SrCa<sub>3</sub>(CO<sub>3</sub>)<sub>4</sub> (R32, rhombohedral) | r2SCAN meta-GGA (remark: has imaginary modes) | most imaginary phonon frequency -61 cm-1 | highest phonon frequency 1576 cm-1 | highest longitudinal phonon frequency at gamma 1576 cm-1
PbCu<sub>2</sub>(SeO<sub>3</sub>)<sub>2</sub>Br<sub>2</sub> (Cmcm, orthorhombic) | r2SCAN meta-GGA (remark: has imaginary modes) | most imaginary phonon frequency -20 cm-1 | highest phonon frequency 803 cm-1
VSi2O6 (C2/c) | r²SCAN+U (remark: has imaginary modes) | most imaginary phonon frequency -297 cm-1 | highest phonon frequency 1197 cm-1 | highest longitudinal phonon frequency at gamma 1197 cm-1
AgAu<sub>2</sub>PS<sub>4</sub> (I222, orthorhombic) | r²SCAN+rVV10 (remark: has imaginary modes) | most imaginary phonon frequency -56 cm-1 | highest phonon frequency 536 cm-1 | highest longitudinal phonon frequency at gamma 528 cm-1